First-principles data

compound  space group  case  theory  remark  result  expt.
Sr2Au3  Immm  -  r2SCAN  -  ε′(633 nm) -7.5; imaginary permittivity ε″ at 633 nm 12  -
AlFeMnTa  F-43m  -  r2SCAN  -  magnetic moment 1.23 Bohr magnetons per atom  -
TaCo2  Fd-3m  -  r2SCAN  -  magnetic moment 1.01 Bohr magnetons per atom  -
B6Mg2W  P6/mmm  -  r2SCAN  -  bulk modulus K 215 GPa  -
B4CoNi3  Cm  -  r2SCAN  -  formation energy -0.26 eV/atom  -
C10H18N2O7Zn  P-1  -  r2SCAN+rVV10  -  elastic constant C11 30.7 GPa; elastic constant C12 22.2 GPa; elastic constant C13 16.7 GPa; elastic constant C22 113 GPa; elastic constant C23 16.8 GPa; elastic constant C33 28.1 GPa  -
SrTi3(BO3)4  C2  -  r2SCAN+U  -  volume per atom 10.5 Å³/atom  -
largely disordered NiY–zirconia interface, with 7 interfacial O atoms per nm²  -  -  r2SCAN with HSE06 band edges  a learned potential made the glass; doubtful  φ_Bp 4.326 eV  -
Gd2KRbS2Se2  P2/m  1/1 SL  MACE-MPA-0 (machine-learned potential)  -  θ_D^el 234.7 K  -
hexagonal BaVS3  P63/mmc  -  r2SCAN  -  mass per unit volume 4.21 g/cm³  density = 4.28 g/cm³ (hexagonal, X-ray diffraction)
Ca2O8Pd3  R-3m  electron carriers  HSE06+SOC  -  Seebeck coefficient at 600 K and a carrier concentration of 1e+18 cm⁻³ -756 μV K⁻¹; Seebeck coefficient at 600 K and a carrier concentration of 1e+19 cm⁻³ -558 μV K⁻¹; Seebeck coefficient at 600 K and a carrier concentration of 1e+20 cm⁻³ -360 μV K⁻¹; Seebeck coefficient at 600 K and a carrier concentration of 1e+21 cm⁻³ -162 μV K⁻¹  -
cubic lanthanum tristannide (100) on a cubic copper tantalum sulfide (100) substrate  -  -  r2SCAN+rVV10  this method failed a lab check: work of separation  separation work 1.05 J m⁻²  -
BiGaO2S  P4mm  -  HSE06  -  theoretical direct band gap 3.438 eV  -
LaNaPb2S4  I4/mmm  at 300 kelvin  r2SCAN+rVV10  -  cubic force at classical thermal amplitudes (% of harmonic) 22; 4ph percentage of the scattering rate of heat-carrying modes 16; off-diagonal contribution to lattice thermal conductivity in percent 11  -
Ca3S4Sr  P4/mmm  -  r2SCAN+D3(BJ)  doubtful  electron band mass 0.42 m₀  -
silicon  -  S–S defect pair (S_Si–S_Si)  HSE06  -  (+/2+) thermodynamic transition level above the valence band edge 0.78 eV; (+/2+) thermodynamic transition level below the conduction band edge 0.36 eV; (0/+) thermodynamic transition level above the valence band edge 1.02 eV; (0/+) thermodynamic transition level below the conduction band edge 0.12 eV  -
AsBaFZn  P4/nmm  -  r2SCAN  -  constant-volume specific heat capacity at 298 K 0.320 J/(g K)  -
CuNiFeKrS4  C2/m  -  r2SCAN+rVV10  -  maximum local moment m_max 3.24 μ_B; saturation magnetization 0.00 T; modulus of the electron spin polarization P(E_F) 0.00 %; E(lowest non-FM order) − E(FM) -267 meV per magnetic atom  -
Bi3SbSe3  P21/m  -  r2SCAN+rVV10  -  bulk modulus K 26 GPa  -
Pt3Si  Pnma  -  r2SCAN  -  bulk modulus K 221 GPa  -
Ge2LaO8Pa  I-4m2  -  r2SCAN  -  number of 5f electrons per protactinium atom in filled states 1.4; mean energy of the filled protactinium 5f states measured from the valence band edge -1.81 eV; number of 4s electrons per germanium atom in filled states 0.6; mean energy of the filled germanium 4s states measured from the valence band edge -6.63 eV; number of 4p electrons per germanium atom in filled states 0.9; mean energy of the filled germanium 4p states measured from the valence band edge -3.64 eV  -
CuNi12Sn3  P4/mmm  -  r2SCAN+SOC  -  μ_orb of Cu (spins ∥ c) 0.004 μ_B; Cu orbital magnetic moment (spin quantization axis along a) 0.003 μ_B  -
As2CaO8Sn  C2/m  electron carriers  r2SCAN+SOC  -  Seebeck coefficient at 600 K and a carrier concentration of 1e+18 cm⁻³ -487 μV K⁻¹; Seebeck coefficient at 600 K and a carrier concentration of 1e+19 cm⁻³ -292 μV K⁻¹; Seebeck coefficient at 600 K and a carrier concentration of 1e+20 cm⁻³ -120 μV K⁻¹  -
MnO6Sn2  P42/mnm  -  HSE06  -  theoretical direct band gap 3.04 eV; mass per unit volume 6.50 g/cm³; decomposition energy ΔE_d (compound minus competing phases) 42 meV atom⁻¹  -